An interstitial hydrogen atom (Hᵢ) in ordered SiSe₀.₅S₁.₅ in Cm, no. 8 (growth conditions giving the lowest defect formation energy) was studied in r2SCAN+rVV10 with HSE06 band edges, where its formation energy with Fermi level in mid gap equals 2.00 eV. A germanium atom occupying a phosphorus lattice site (GeP) in Ca₅P₈ in C2/m, no. 12 (Wyckoff 4i, x = 0.45, y = 0, z = 0.34, growth conditions giving the defect its lowest formation energy) was studied in r2SCAN with HSE06 band edges, where its formation energy with Fermi level in mid gap equals 0.05 eV. A missing cadmium atom (VCd) in chalcopyrite cadmium germanium phosphide in I-42d, no. 122 (growth conditions giving the lowest defect formation energy) was studied in r2SCAN with HSE06 band edges, where its formation energy with Fermi level in mid gap equals 1.51 eV. An aluminum-on-gallium antisite defect (AlGa) in ordered Ga₁.₅Al₀.₅O₃ in P-1, no. 2 (Wyckoff 2i, x = 0.11, y = 0.18, z = 0.7, growth conditions giving the defect its lowest formation energy) was studied in r2SCAN with HSE06 band edges, where its formation energy with Fermi level in mid gap equals -0.01 eV.